DFT results

Q: What does r²SCAN give for Sr2MgIr3Sb4 [No. 115]?
A: The computed band gap is 0.0 eV.

Task: estimate the PBEsol result for Na3Sr3Zn3Bi2As [Imm2].
Answer: volume 27 Å³ per atom

Q: What does r²SCAN give for CoTi2WN5 [P1] (remark: the magnetic order is undecided)?
A: The magnetic moment is 0.2 μB per atom.

Task: estimate the r2SCAN+rVV10 with HSE06 band edges result for the Tb self-interstitial in KTbS2 [No. 166] (in the growth that favours it most).
Answer: formation energy with Fermi level at valence band top (charge 0) 4.09 eV and formation energy with Fermi level at valence band top (charge -1) 7.64 eV

Task: estimate the r²SCAN result for Y2ZrCo2 [No. 71].
Answer: largest spin moment within a sphere 0.80 μB

Task: estimate the r2SCAN+U result for Mn2AlO2F3 [No. 2].
Answer: computed band gap 2.7 eV

Q: What does HSE06+SOC give for the InAlAs (In fraction 0.5625)/InGaP (In fraction 0.8125) heterojunction, pseudomorphic on InP(001)?
A: The electron barrier from the first layer into the second is -0.078 eV, the hole barrier from the first layer into the second is 0.153 eV, the computed first layer's gap is 1.293 eV and the computed second layer's gap is 1.368 eV.

Q: What does HSE06 give for F on O's site in BaNiO2 [Cmcm]?
A: The transition level above valence band (+1/0) is 1.28 eV, the transition level below conduction band (+1/0) is 1.40 eV, the transition level above valence band (0/-1) is 1.86 eV and the transition level below conduction band (0/-1) is 0.82 eV.

Q: What does r²SCAN give for SmRh4B4 [No. 137]?
A: The permittivity at 633 nm (ε2) is 19.

Task: estimate the r2SCAN+SOC result for conduction electrons in tantalum(V) oxide [No. 59].
Answer: Seebeck coefficient at 300 K (doping 1e+18 per cm³) -520 μV/K, Seebeck coefficient at 300 K (doping 1e+19 per cm³) -325 μV/K, Seebeck coefficient at 300 K (doping 1e+20 per cm³) -153 μV/K and Seebeck coefficient at 300 K (doping 1e+21 per cm³) -46 μV/K

Task: estimate the r2SCAN+rVV10 result for amorphous 74ZnO·15HfO2·11SnO2 (remark: a learned potential made the glass).
Answer: harmonic heat capacity (100 K) 0.192 J/(g K), harmonic heat capacity (150 K) 0.274 J/(g K), harmonic heat capacity (200 K) 0.336 J/(g K), harmonic heat capacity (250 K) 0.381 J/(g K), harmonic heat capacity (300 K) 0.413 J/(g K) and harmonic heat capacity (400 K) 0.453 J/(g K)

Task: estimate the r2SCAN+U result for RbMnHP3O10 [No. 15].
Answer: electron mass (along c) 0.57 m_e and electron mass (along b) 0.62 m_e